First-principles data

Calculations on the interface between Cu(001) and TeO<sub>2</sub>(100) with r2SCAN+rVV10 yield an equilibrium interface separation d<sub>eq</sub> of 1.81 angstrom.
With r2SCAN+rVV10, we obtain for the interface between Co(0001) and YOF(0001) an equilibrium interface separation d<sub>eq</sub> of 2.32 angstrom.
With r2SCAN+rVV10, we obtain for 1L WSe<sub>2</sub> supported on TaN(100) an interfacial separation d<sub>int</sub> of 2.88 angstrom, a contact work function of 3.12 eV and a vacuum-level shift ΔE<sub>vac</sub> upon sheet adsorption of 0.814 eV.
Calculations on the interface between Ir(001) and MoC(10−11) with r2SCAN+rVV10 yield an equilibrium interface separation d<sub>eq</sub> of 2.01 angstrom.
With r2SCAN+rVV10, we obtain for Cr(110) on HfO2(001) (baddeleyite structure) an equilibrium interface separation d<sub>eq</sub> of 1.51 angstrom.
Calculations on Pb(001) on BeAl2O4(101) (olivine structure) with r2SCAN+rVV10 yield an equilibrium interface separation d<sub>eq</sub> of 1.82 angstrom.
With r2SCAN+rVV10, we obtain for the interface between Pt<sub>3</sub>Sn(111) and ZrSiO<sub>4</sub>(101) an equilibrium interface separation d<sub>eq</sub> of 2.24 angstrom.
Calculations on Ag(111) on BaWO4(001) (scheelite structure) with r2SCAN+rVV10 yield an equilibrium interface separation d<sub>eq</sub> of 2.55 angstrom.
Calculations on the interface between Pd(111) and YF<sub>3</sub>(010) with r2SCAN+rVV10 yield an equilibrium interface separation d<sub>eq</sub> of 2.38 angstrom.
With r2SCAN+rVV10, we obtain for the interface between Tl(0001) and HfSiO<sub>4</sub>(101) an equilibrium interface separation d<sub>eq</sub> of 2.63 angstrom.
With r2SCAN+rVV10, we obtain for the interface between Ta(110) and HfC(110) an equilibrium interface separation d<sub>eq</sub> of 1.25 angstrom.
Calculations on the interface between TiN(001) and InTaO<sub>4</sub>(−111) with r2SCAN+rVV10 yield an equilibrium interface separation d<sub>eq</sub> of 1.91 angstrom.
With r2SCAN+rVV10, we obtain for Ir(001) on PbO(001) (litharge structure) an equilibrium interface separation d<sub>eq</sub> of 2.35 angstrom.